DFT results

According to r2SCAN meta-GGA, RbIn2GaI4 (P2/m) has a bulk modulus B of 15 GPa.
According to r2SCAN meta-GGA, the (01-1) surface of CsAlAs2S5 (P1) (remark: perhaps lowered by a distortion) has a surface energy of 0.41 J/m^2.
At the r2SCAN meta-GGA level, AgScS2 (C2/m) (remark: without LO-TO splitting) shows a highest Γ-point phonon frequency of 354 cm^-1.
According to r2SCAN+rVV10, Sr2GeS4 (Ama2) has a formation energy from the elements of -1.65 eV per atom.
At the r2SCAN+rVV10 level, zinc-blende HgSe (F-43m) shows an imaginary part of the interband dielectric function at 3 eV of 6.9 and an imaginary part of the interband dielectric function at 5 eV of 6.1.
According to r2SCAN+rVV10, HfI3 (P63/mcm) has an absorption cross section per unit volume of a small sphere in water from 400 to 700 nm of 1.3 μm²/μm³ and an absorption cross section per unit volume of a small sphere in water from 700 to 1350 nm of 11 μm²/μm³.
At the r2SCAN+rVV10 level, Sr2MnGaSe5 (Cmc21) shows a formation energy from the elements of -1.43 eV per atom.
According to r2SCAN+rVV10, TlFeSe2 (C2/m) (at a temperature of 300 K) has a 50% thermal conductivity accumulation frequency at 100 nm grain size of 100 cm^-1 and a 90% thermal conductivity accumulation frequency at 100 nm grain size of 267 cm^-1.
At the r2SCAN+rVV10 level, TlSrInTe3 (Cmcm) shows a formation energy from the elements of -0.93 eV per atom.
At the HSE06 hybrid DFT level, Ti2ZnN MAX phase (uniaxial strain ∥ [1-100]: -1.2%) shows a calculated energy band gap of 0.00 eV.
According to r2SCAN meta-GGA, ScAs3O9 (Cc) has a principal EFG component V_zz at the Sc site of 1.11 ×10²¹ V/m², an EFG asymmetry (Sc) of 0.46, a magnitude of C_Q(Sc) of 5.91 MHz and a highest Sc NQR frequency of 1.24 MHz.
According to PBEsol+DMFT, Ta6Nb (R-3) has a maximum dynamically screened moment of a d shell in the paramagnetic state of 0.141 μB, a max. instantaneous d moment of 1.734 μB and a quasiparticle mass enhancement factor m*/m_b of 1.017.
At the r2SCAN meta-GGA level, Ca2Rh3PdGa4 (P-4m2) shows a Ga 4p orbital occupancy per atom of 2.2 and an E_F-referenced center of mass of the occupied Ga 4p partial DOS of -3.06 eV.
At the r2SCAN meta-GGA level, CaHgO2 (R-3m) shows a hull distance of 0.0 meV per atom, an E_coh per atom of 3.98 eV per atom, a crystal density of 6.56 g/cm3 and a formation energy with SOC of -1.935 eV per atom.
At the r2SCAN with HSE06 band edges level, a P atom occupying a Si lattice site (PSi) in stannite-type Cu2ZnSiS4 shows a zero-phonon line (ZPL) for hole capture at q = 0 of 1.54 eV, a reorganization energy for hole capture by the q = 0 defect of 0.47 eV, an average phonon energy for hole capture in charge state 0 of 33 meV, a lower-bound Huang-Rhys factor for capture of a hole by the defect with charge 0 of 14.2, a classical nonradiative hole-trapping barrier (defect charge 0 before capture) of 0.61 eV and an emission peak energy for radiative hole capture in charge state 0 of 1.07 eV.
According to r2SCAN meta-GGA, Mn6FeSnN2 (P4/mmm) has a Sn 5p orbital occupancy per atom of 3.3, an E_F-referenced center of mass of the occupied Sn 5p partial DOS of -3.77 eV, a N 2p orbital occupancy per atom of 4.4 and an E_F-referenced center of mass of the occupied N 2p partial DOS of -6.02 eV.